DyAgZrS4 [Imma] by DFT-r2SCAN -> mean Bader charge (Ag) 0.51 e, mean Bader charge (Dy) 1.96 e, mean Bader charge (Zr) 2.21 e, mean Bader charge (S) -1.17 e